DFT results

According to r2SCAN+rVV10, KHC4O4F2 in Pbcm has a unit cell volume (Z = 4) of 559.7 Å³ and a volume per atom of 11.66 Å³.
According to r2SCAN meta-GGA, SrGa2Sn3 in Pnma has a cell volume V (Z = 4) of 666.0 Å³.
At the r2SCAN meta-GGA level, iridium arsenide (IrAs2) in Pa-3 shows a conventional cell volume (Z = 4) of 212.4 Å³.
According to r2SCAN meta-GGA, titanium niobium boride (TiNb3B4) in Pmm2 has a conventional cell volume (Z = 1) of 89.61 Å³.
At the r2SCAN meta-GGA level, 2H-AuAlO2 shows a cell volume V of 88.96 Å³, a number of atoms in the cell of 8 and a volume per atom of 11.12 Å³.
According to PET-MAD-S 1.6 (machine-learned potential), magnesium hafnium fluoride (MgHfF6) in R-3 has a cell volume (hexagonal axes) of 377.4 Å³ and a number of atoms in the cell of 24.
According to PET-OMat-S (machine-learned potential), palladium chromium oxide (PdCrO2) in C2/m has a unit cell volume (Z = 2) of 94.83 Å³ and a volume per atom of 11.85 Å³.
According to r2SCAN meta-GGA, Ti2BC in Amm2 has a cell volume of 78.57 Å³ and a number of atoms in the cell of 8.
According to AM05, Ga4NP2As in R3m has a cell volume V (hexagonal axes, Z = 3) of 444.2 Å³.
According to DFT (PBEsol), CsKAgAuCl6 in P42/mmc has a cell volume V (20 atoms) of 517.3 Å³.
At the SevenNet-l3i5 (machine-learned potential) level, calcium ruthenium oxide (Ca4RuO6) in R-3c shows a cell volume V (hexagonal axes, 66 atoms) of 862.2 Å³.
At the r2SCAN meta-GGA level, MnPt4Zn3 in I4/mmm shows a unit cell volume (16 atoms) of 229.3 Å³ and a volume per atom of 14.33 Å³.